crystal, space group, theory, result
BePo, F-43m, HSE06+D3, unit cell volume (Z = 4) 188.9 Å³
Sc4CuAuAg6, I4mm, r2SCAN, cell volume 434.3 Å³; number of atoms in the cell 24
matlockite-type SrFBr, P4/nmm, SevenNet-0 (machine-learned potential), volume of the unit cell (6 atoms) 136.1 Å³
Ti2CuSb3, P-4m2, r2SCAN, unit cell volume (Z = 1) 118.5 Å³; volume per atom 19.75 Å³